DFT results

crystal; symmetry; method; result
La3PuO8; Cmcm; r²SCAN+U; volume of the conventional unit cell (Z = 4) 712.3 Å³
monoclinic F6 La1 Rb3; P2_1/c; r2SCAN; volume of the conventional unit cell (20 atoms) 445.4 Å³
rhombohedral Al2 In1 N5 Sc2; R-3m; PET-OMAD-S (machine-learned potential); "volume of the conventional unit cell (hexagonal axes) 308.1 Å³; number of formula units Z 3"
rhombohedral Cl1 Hg2 Sb1; R3m; PBE; "volume of the conventional unit cell (hexagonal axes) 431.7 Å³; number of formula units Z 3; volume per atom 35.98 Å³"
monoclinic Hf2 O1 Zr1; Cc; MACE-MPA-0 (machine-learned potential); "volume of the conventional unit cell 280.5 Å³; number of formula units Z 4"
tetragonal Ge1 Mg2 O4; P4_122; r2SCAN; "volume of the conventional unit cell (Z = 4) 288.4 Å³; volume per atom 10.30 Å³"
monoclinic Ge3 N3 Sc2 Ti4; C2/c; r2SCAN; "volume of the conventional unit cell 649.9 Å³; number of atoms in the cell 48"
tetragonal Se2 Y1; P4_2/mnm; PBEsol; "volume of the conventional unit cell 180.4 Å³; number of atoms in the cell 6"
triclinic Mo1 N2 Na4 O2; P-1; r2SCAN; volume of the conventional unit cell (18 atoms) 267.7 Å³
cubic Cl6 Cs2 In1 Y1; Fm-3m; r²SCAN+rVV10; "volume of the conventional unit cell 1402 Å³; number of atoms in the cell 40"
hexagonal Ca1 Cs1 F6 Sc1; P-6; LDA; "volume of the conventional unit cell 115.8 Å³; number of atoms in the cell 9"
YAlN2; P3m1; PBEsol; "volume of the conventional unit cell (Z = 1) 56.34 Å³; volume per atom 14.08 Å³"
monoclinic Bi1 O4 Ta1; C2/c; PBEsol; "volume of the conventional unit cell 313.6 Å³; number of atoms in the cell 24"
trigonal Hg3 Pb3 S2 Se4; P-3m1; OFR2; "volume of the conventional unit cell 297.4 Å³; number of formula units Z 1"
In4AlP4As; I-4m2; PET-OMAD-S (machine-learned potential); "volume of the conventional unit cell 496.6 Å³; number of formula units Z 2"
cubic Ba2 Cd1 O6 Se1; Fm-3m; TM; volume of the conventional unit cell (40 atoms) 548.5 Å³